Computed values

Compound	Symmetry	System	Functional	Remark	Result
Ag6 Al5 Zn1	C2/m	-	r²SCAN	-	width of the hyperbolic region 0.00 eV; mean interband ε″ (800–2500 nm) 43
K2 Li1 O4 Re1	I-4	-	HSE	-	calculated band-gap energy 2.96 eV
Al1 O5 Ti1 Y1	Pbam	-	r²SCAN	-	high-frequency dielectric constant ε_∞ 4.19; lattice contribution to the static dielectric constant 10.9; index of refraction 2.05; birefringence Δn 0.072; electronic zero-frequency reflectivity R(0) 0.118; electronic polarizability 10.8 Å³ per formula unit
F6 Fe1 V1	R-3	-	optB88-vdW	doubtful: it includes the strain energy of another functional's geometry	formation energy -2.86 eV/atom
Ca5 O6 Sr1	C2/m	-	PBE0	-	formation energy -2.97 eV/atom
Pd14 Ti1 V1	P4/mmm	-	r²SCAN	-	Ti 3d contribution to N(E_F) in states per eV per Ti atom 0.55; V 3d contribution to N(E_F) in states per eV per V atom 1.86; Pd 4d contribution to N(E_F) in states per eV per Pd atom 0.84
Hg29 Li4 Mn2 Se32	Cmm2	(001) facet	r2SCAN+rVV10	-	surface energy γ 0.36 J/m^2
F6 Hg1 K2 Zn1	Fm-3m	-	r²SCAN	-	electron effective mass m_n* (density of states) 0.48 m_0; electron effective density of states (Nc) at room temperature 8.3e+18 cm^-3; effective hole mass 1.1 m_0; density of states effective mass of holes 7.1 m_0; N_V (300 K) 4.8e+20 cm^-3; energy spacing of the two uppermost valence bands 0.00 eV
diamond (C)	-	B(C)–As(C) pair	HSE	-	net spin moment at charge 0 0 μ_B
Cl6 Hg1 Pt1	C2/m	-	HSE06+D3	-	lowest q = 0 optical phonon frequency ν_opt (minus sign if imaginary) 33.16 1/cm
Cu1 Mn5 S8	F-43m	-	r²SCAN	-	reflectance at a wavelength of 450 nm 35 %; reflectance at a wavelength of 550 nm 29 %; reflectance at a wavelength of 633 nm 35 %; reflectance at a wavelength of 650 nm 33 %
C12H20N14Ni	P-1	-	r2SCAN+rVV10	-	VBM offset between the two spin channels 0.03 eV; fully spin-polarised energy range at the bottom of the conduction band 0.02 eV